Simulation summary

LaRh2IrGa4 in R-3m by r²SCAN → unscreened Drude ħω_p 4.21 eV, minimum unscreened ħω_p over polarizations 2.15 eV, lowest plasmon energy 14.66 eV, solar absorptance αs (opaque) 46 %, visible light transmittance of a 10 nm film 29 %, width of the energy range where the principal components of Re ε differ in sign 0.00 eV
Pt2AlSi in P21/m, no. 11 by r²SCAN → unscreened Drude ħω_p 6.69 eV, minimum unscreened ħω_p over polarizations 5.56 eV, lowest plasmon energy 19.36 eV, negative of the ratio of the real to the imaginary part of the permittivity at 633 nm 0.62, solar absorptance αs (opaque) 36 %, visible light transmittance of a 10 nm film 41 %
Sr2Pd3Sn4Bi in P-4m2, no. 115 by r²SCAN → unscreened Drude ħω_p 3.76 eV, minimum unscreened ħω_p over polarizations 2.47 eV, lowest plasmon energy 11.96 eV, negative of the ratio of the real to the imaginary part of the permittivity at 633 nm 0.35, solar absorptance αs (opaque) 40 %, visible light transmittance of a 10 nm film 32 %
SrMg6Sn2 in P4/mmm by r²SCAN → unscreened Drude ħω_p 4.75 eV, minimum unscreened ħω_p over polarizations 4.59 eV, lowest plasmon energy 11.58 eV, negative of the ratio of the real to the imaginary part of the permittivity at 633 nm 0.52, solar absorptance αs (opaque) 34 %, visible light transmittance of a 10 nm film 18 %
Dy2Ni3B6 in Cmmm, no. 65 by r²SCAN → unscreened Drude ħω_p 3.31 eV, minimum unscreened ħω_p over polarizations 2.77 eV, lowest plasmon energy 18.56 eV, negative of the ratio of the real to the imaginary part of the permittivity at 633 nm 0.29, solar absorptance αs (opaque) 43 %, visible light transmittance of a 10 nm film 30 %
CaRh2Ge in P63/mmc by r²SCAN → unscreened Drude ħω_p 3.41 eV, minimum unscreened ħω_p over polarizations 2.30 eV, lowest plasmon energy 11.01 eV, negative of the ratio of the real to the imaginary part of the permittivity at 633 nm 0.27, solar absorptance αs (opaque) 37 %, visible light transmittance of a 10 nm film 25 %
Mg9GaSn2 in P4/mmm by r²SCAN → unscreened Drude ħω_p 6.61 eV, minimum unscreened ħω_p over polarizations 6.33 eV, lowest plasmon energy 12.36 eV, negative of the ratio of the real to the imaginary part of the permittivity at 633 nm 0.58, solar absorptance αs (opaque) 26 %, visible light transmittance of a 10 nm film 12 %
ScZrZn4 in F-43m, no. 216 by r²SCAN → unscreened Drude ħω_p 3.98 eV, lowest plasmon energy 13.96 eV, negative of the ratio of the real to the imaginary part of the permittivity at 633 nm 0.59, solar absorptance αs (opaque) 39 %, visible light transmittance of a 10 nm film 35 %, average interband ε₂ between 800 and 2500 nm 45
YScP in I4/mmm, no. 139 by r²SCAN → unscreened Drude ħω_p 3.02 eV, minimum unscreened ħω_p over polarizations 2.40 eV, lowest plasmon energy 15.93 eV, solar absorptance αs (opaque) 57 %, visible light transmittance of a 10 nm film 44 %, width of the energy range where the principal components of Re ε differ in sign 0.00 eV
YPt4 in Imma, no. 74 by r²SCAN → unscreened Drude ħω_p 4.30 eV, minimum unscreened ħω_p over polarizations 2.82 eV, lowest plasmon energy 12.10 eV, negative of the ratio of the real to the imaginary part of the permittivity at 633 nm 0.22, solar absorptance αs (opaque) 37 %, visible light transmittance of a 10 nm film 19 %
LaNb6Sn6 in Immm by r²SCAN → unscreened Drude ħω_p 2.32 eV, minimum unscreened ħω_p over polarizations 2.07 eV, lowest plasmon energy 16.46 eV, solar absorptance αs (opaque) 45 %, visible light transmittance of a 10 nm film 27 %, width of the energy range where the principal components of Re ε differ in sign 0.00 eV
rutile-type iridium oxide by r²SCAN → unscreened Drude ħω_p 3.92 eV, minimum unscreened ħω_p over polarizations 3.20 eV, lowest plasmon energy 8.73 eV, solar absorptance αs (opaque) 60 %, visible light transmittance of a 10 nm film 79 %, width of the energy range where the principal components of Re ε differ in sign 0.00 eV
Ni6GeB2 in Immm by r²SCAN → unscreened Drude ħω_p 2.96 eV, minimum unscreened ħω_p over polarizations 2.84 eV, lowest plasmon energy 21.58 eV, negative of the ratio of the real to the imaginary part of the permittivity at 633 nm 0.29, solar absorptance αs (opaque) 37 %, visible light transmittance of a 10 nm film 26 %
La8RhIr3Au3 in R-3m, no. 166 by r²SCAN → unscreened Drude ħω_p 2.30 eV, minimum unscreened ħω_p over polarizations 2.23 eV, lowest plasmon energy 11.18 eV, negative of the ratio of the real to the imaginary part of the permittivity at 633 nm 0.29, solar absorptance αs (opaque) 46 %, visible light transmittance of a 10 nm film 37 %
Li2Ba3TaO6 in P-3m1 by r²SCAN → unscreened Drude ħω_p 1.28 eV, minimum unscreened ħω_p over polarizations 0.61 eV, lowest plasmon energy 1.06 eV, photon-energy span of the clear window above the plasmon 3.32 eV, solar absorptance αs (opaque) 85 %, visible light transmittance of a 10 nm film 93 %
Pd8PtTe2 in C2/m, no. 12 by r²SCAN → unscreened Drude ħω_p 3.34 eV, minimum unscreened ħω_p over polarizations 2.69 eV, negative of the ratio of the real to the imaginary part of the permittivity at 633 nm 0.41, solar absorptance αs (opaque) 34 %, visible light transmittance of a 10 nm film 23 %, width of the energy range where the principal components of Re ε differ in sign 0.00 eV
Ni2Ga in P-3m1 by r²SCAN → unscreened Drude ħω_p 4.70 eV, minimum unscreened ħω_p over polarizations 3.62 eV, lowest plasmon energy 14.93 eV, negative of the ratio of the real to the imaginary part of the permittivity at 633 nm 0.48, solar absorptance αs (opaque) 38 %, visible light transmittance of a 10 nm film 34 %
Ca3Ni6IrB2 in R-3m by r²SCAN → unscreened Drude ħω_p 2.90 eV, minimum unscreened ħω_p over polarizations 2.58 eV, lowest plasmon energy 9.56 eV, negative of the ratio of the real to the imaginary part of the permittivity at 633 nm 0.35, solar absorptance αs (opaque) 41 %, visible light transmittance of a 10 nm film 30 %
SrPt5As2 in Immm, no. 71 by r²SCAN → unscreened Drude ħω_p 3.11 eV, minimum unscreened ħω_p over polarizations 2.92 eV, lowest plasmon energy 13.72 eV, solar absorptance αs (opaque) 46 %, visible light transmittance of a 10 nm film 29 %, width of the energy range where the principal components of Re ε differ in sign 0.00 eV
Ba2Pt4InSn in P-3m1 by r²SCAN → unscreened Drude ħω_p 4.78 eV, minimum unscreened ħω_p over polarizations 1.02 eV, lowest plasmon energy 10.64 eV, negative of the ratio of the real to the imaginary part of the permittivity at 633 nm 0.52, solar absorptance αs (opaque) 41 %, visible light transmittance of a 10 nm film 50 %
Y2Ni5B4 in C2/m, no. 12 by r²SCAN → unscreened Drude ħω_p 3.09 eV, minimum unscreened ħω_p over polarizations 2.58 eV, lowest plasmon energy 17.44 eV, negative of the ratio of the real to the imaginary part of the permittivity at 633 nm 0.21, solar absorptance αs (opaque) 45 %, visible light transmittance of a 10 nm film 33 %
Cu8As2P in Immm, no. 71 by r²SCAN → unscreened Drude ħω_p 4.75 eV, minimum unscreened ħω_p over polarizations 4.42 eV, lowest plasmon energy 17.20 eV, negative of the ratio of the real to the imaginary part of the permittivity at 633 nm 0.35, solar absorptance αs (opaque) 41 %, visible light transmittance of a 10 nm film 31 %
LaAg7Zn5 in Imm2 by r²SCAN → unscreened Drude ħω_p 5.01 eV, minimum unscreened ħω_p over polarizations 4.87 eV, lowest plasmon energy 8.80 eV, negative of the ratio of the real to the imaginary part of the permittivity at 633 nm 1.3, solar absorptance αs (opaque) 25 %, visible light transmittance of a 10 nm film 32 %
Pd8AlSe2 in C2/m, no. 12 by r²SCAN → unscreened Drude ħω_p 3.28 eV, minimum unscreened ħω_p over polarizations 2.69 eV, negative of the ratio of the real to the imaginary part of the permittivity at 633 nm 0.26, solar absorptance αs (opaque) 41 %, visible light transmittance of a 10 nm film 28 %, width of the energy range where the principal components of Re ε differ in sign 0.00 eV
PdCu7 in Fm-3m, no. 225 by r²SCAN → unscreened Drude ħω_p 6.75 eV, negative of the ratio of the real to the imaginary part of the permittivity at 633 nm 0.95, solar absorptance αs (opaque) 25 %, visible light transmittance of a 10 nm film 31 %, average interband ε₂ between 800 and 2500 nm 46
Sc2Hf2BiSb in I4mm, no. 107 by r²SCAN → unscreened Drude ħω_p 3.41 eV, minimum unscreened ħω_p over polarizations 2.73 eV, lowest plasmon energy 16.85 eV, solar absorptance αs (opaque) 49 %, visible light transmittance of a 10 nm film 38 %, width of the energy range where the principal components of Re ε differ in sign 0.00 eV
Fe2NiPdN in P4/mmm, no. 123 by r²SCAN → unscreened Drude ħω_p 3.38 eV, minimum unscreened ħω_p over polarizations 3.17 eV, solar absorptance αs (opaque) 46 %, visible light transmittance of a 10 nm film 27 %, width of the energy range where the principal components of Re ε differ in sign 0.00 eV, average interband ε₂ between 800 and 2500 nm 32
V6GeP in Pm-3 by r²SCAN → unscreened Drude ħω_p 3.27 eV, lowest plasmon energy 21.11 eV, solar absorptance αs (opaque) 38 %, visible light transmittance of a 10 nm film 14 %, average interband ε₂ between 800 and 2500 nm 48
CaScAl2 in P4/mmm, no. 123 by r²SCAN → unscreened Drude ħω_p 4.24 eV, minimum unscreened ħω_p over polarizations 3.95 eV, lowest plasmon energy 13.19 eV, solar absorptance αs (opaque) 44 %, visible light transmittance of a 10 nm film 19 %, width of the energy range where the principal components of Re ε differ in sign 0.00 eV
La5RhAu2 in Pbam, no. 55 by r²SCAN → unscreened Drude ħω_p 2.33 eV, minimum unscreened ħω_p over polarizations 2.04 eV, lowest plasmon energy 11.20 eV, negative of the ratio of the real to the imaginary part of the permittivity at 633 nm 0.48, solar absorptance αs (opaque) 38 %, visible light transmittance of a 10 nm film 31 %